Calculated properties

r²SCAN run on Sc2Cu2In [P4/mbm] finished: energy above hull = 0.0 meV/atom, cohesive energy = 4.07 eV/atom, states at Fermi level = 0.69 per eV per atom, unenhanced Sommerfeld coefficient = 8.10 mJ/(mol K²), density = 6.16 g/cm³
r²SCAN run on HfNiPdAl [P63mc] finished: energy above hull = 31 meV/atom, cohesive energy = 5.40 eV/atom, states at Fermi level = 0.59 per eV per atom, unenhanced Sommerfeld coefficient = 5.56 mJ/(mol K²), density = 9.90 g/cm³, formation energy with spin-orbit coupling = -0.723 eV/atom